1. RhSrO6Br (No. 149): r2SCAN cell volume 121.0 Å³, number of atoms in the cell 9, volume per atom 13.45 Å³